Calculated properties

## Heusler FeCo2Sn
r2SCAN+rVV10 results
total magnetic moment: 6.0 μB/formula unit